At the r2SCAN+rVV10 level, Rb₃Pm₂HoSe₆ (C2/m) shows a mean electron mass of 0.53 electron masses.
At the DFT (r2SCAN) level, CaLa₂Ni₄In₂ (C2/m) shows a states at the Fermi level of 0.69 per eV per atom.
At the hybrid DFT (HSE06) level, Ga2S2Te (I41md) shows a volume of 26.1 Å³ per atom.
At the r2SCAN+rVV10 level, KPbPmBr₆ (P3̄1c) shows an electron density of states mass of 16 m_e, an effective density of conduction states at 300 K of 1.7e+21 per cm³, a distance to the next conduction band of 0.00 eV, a hole mass of 6.7 m_e, a hole density of states mass of 11 m_e and an effective density of valence states at 300 K of 9.3e+20 per cm³.
At the hybrid DFT (HSE06) level, MgCd₄S₃Se₂ (R3m) shows a calculated band gap of 1.74 eV.
According to GFN1-xTB (tight binding), MgTi2O4 (Fd-3m) has a lowest optical phonon at the zone centre (negative if imaginary) of 71.76 cm⁻¹.
According to r2SCAN+U+rVV10, CeVCl₆ (C2/m) has an energy of formation of -1.98 eV per atom.
According to DFT (r2SCAN), CuNi3Sn2S8 (Imm2) has a Curie Weiss temperature of -198 K and a magnon bandwidth of 217 meV.
At the r2SCAN+rVV10 level, Pd₄InSb₁₂ (Im3̄) shows a shear modulus of 26.5 GPa, a Young's modulus of 71.8 GPa, a Poisson ratio of 0.35, a density of 7.75 g/cm³, a hydrostatic bulk modulus of 81.0 GPa and a universal anisotropy index of 0.50.
At the DFT (PBEsol) level, RbLaO(CO₃) (P6̄m2) shows a bulk modulus of 70 GPa.
According to r2SCAN+rVV10, Fm-3m Pd(100) on Fm-3m LiF(100) (remark: this method failed a lab check: work of separation) has a work of separation of 0.629 J/m².
At the HSE12s level, MgY2SnN4 (I-42m) shows a lowest optical phonon at the zone centre (negative if imaginary) of 172.5 cm⁻¹.